DFT results

r²SCAN+U predicts that Sr2CoReO6 (R-3) has an interband imaginary permittivity ε″ at 0.5 eV of 12, an interband imaginary permittivity ε″ at 0.75 eV of 3.4, an interband imaginary permittivity ε″ at 1 eV of 0.25, an interband imaginary permittivity ε″ at 1.25 eV of 0.00, an interband imaginary permittivity ε″ at 1.5 eV of 0.00 and an interband imaginary permittivity ε″ at 2 eV of 2.8.

r²SCAN gives LaSc5Ru4 (P4/mmm) an interband imaginary permittivity ε″ at 3 eV of 13 and an interband imaginary permittivity ε″ at 5 eV of 11.

r²SCAN gives Ge (I4/mmm) an interband imaginary permittivity ε″ at 3 eV of 20 and an interband imaginary permittivity ε″ at 5 eV of 14.

r²SCAN predicts that tetragonal Nb2Ni2Pt intermetallic (P4/mbm) has an interband imaginary permittivity ε″ at 0.5 eV of 44, an interband imaginary permittivity ε″ at 0.75 eV of 36, an interband imaginary permittivity ε″ at 1 eV of 34, an interband imaginary permittivity ε″ at 1.25 eV of 30, an interband imaginary permittivity ε″ at 1.5 eV of 24 and an interband imaginary permittivity ε″ at 2 eV of 22.

r²SCAN gives Y3Au4Si4 (Immm) an interband imaginary permittivity ε″ at 3 eV of 17 and an interband imaginary permittivity ε″ at 5 eV of 7.7.

r²SCAN gives hexagonal ScNi2Ga3 intermetallic (P6/mmm) an interband imaginary permittivity ε″ at 3 eV of 17 and an interband imaginary permittivity ε″ at 5 eV of 11.

r²SCAN predicts that tetragonal CrFe2AlC (chromium iron aluminum carbide) (P4/mmm) has an interband imaginary permittivity ε″ at 3 eV of 12 and an interband imaginary permittivity ε″ at 5 eV of 11.

r²SCAN+rVV10 gives tetragonal CaCuBi2 intermetallic (P4/nmm) an interband imaginary permittivity ε″ at 0.5 eV of 106, an interband imaginary permittivity ε″ at 0.75 eV of 58, an interband imaginary permittivity ε″ at 1 eV of 26, an interband imaginary permittivity ε″ at 1.25 eV of 12, an interband imaginary permittivity ε″ at 1.5 eV of 5.9 and an interband imaginary permittivity ε″ at 2 eV of 3.8.

r²SCAN gives orthorhombic Ba2Ag5Zn5 intermetallic (Pmmm) an interband imaginary permittivity ε″ at 0.5 eV of 73, an interband imaginary permittivity ε″ at 0.75 eV of 52, an interband imaginary permittivity ε″ at 1 eV of 34, an interband imaginary permittivity ε″ at 1.25 eV of 23, an interband imaginary permittivity ε″ at 1.5 eV of 17 and an interband imaginary permittivity ε″ at 2 eV of 13.

r²SCAN+rVV10 gives inverse perovskite NNd3Sn an interband imaginary permittivity ε″ at 0.5 eV of 2.2, an interband imaginary permittivity ε″ at 0.75 eV of 1.0, an interband imaginary permittivity ε″ at 1 eV of 16, an interband imaginary permittivity ε″ at 1.25 eV of 30, an interband imaginary permittivity ε″ at 1.5 eV of 21 and an interband imaginary permittivity ε″ at 2 eV of 15.

r²SCAN predicts that V5RuGa2 (P-4m2) has an interband imaginary permittivity ε″ at 0.5 eV of 90, an interband imaginary permittivity ε″ at 0.75 eV of 73, an interband imaginary permittivity ε″ at 1 eV of 62, an interband imaginary permittivity ε″ at 1.25 eV of 46, an interband imaginary permittivity ε″ at 1.5 eV of 38 and an interband imaginary permittivity ε″ at 2 eV of 30.

r²SCAN gives orthorhombic TiNiGe (titanium nickel germanide) (Pnma) an interband imaginary permittivity ε″ at 3 eV of 12 and an interband imaginary permittivity ε″ at 5 eV of 10.

r²SCAN predicts that PdAg2Zn4 (P2/m) has an interband imaginary permittivity ε″ at 3 eV of 8.2 and an interband imaginary permittivity ε″ at 5 eV of 4.2.

r²SCAN predicts that rhombohedral Zr2V3Mo intermetallic (R-3m) has an interband imaginary permittivity ε″ at 3 eV of 20 and an interband imaginary permittivity ε″ at 5 eV of 11.

r²SCAN predicts that orthorhombic Cu2ZnGa intermetallic (Pmmn) has an interband imaginary permittivity ε″ at 0.5 eV of 39, an interband imaginary permittivity ε″ at 0.75 eV of 13, an interband imaginary permittivity ε″ at 1 eV of 5.8, an interband imaginary permittivity ε″ at 1.25 eV of 5.7, an interband imaginary permittivity ε″ at 1.5 eV of 5.1 and an interband imaginary permittivity ε″ at 2 eV of 16.

r²SCAN gives Sc3Mg12Zr (P4/mmm) an interband imaginary permittivity ε″ at 3 eV of 12 and an interband imaginary permittivity ε″ at 5 eV of 5.0.